We ran r2SCAN on NbPt6Ga (P4/mmm) and found that its unit cell volume is 122.6 Å³ and its number of atoms in the cell is 8.